Computed values

When NaMo3O9 (P6/mmm, hexagonal) is calculated with PET-OMAD-S (machine-learned potential), the unit cell volume (13 atoms) is 179.1 Å³.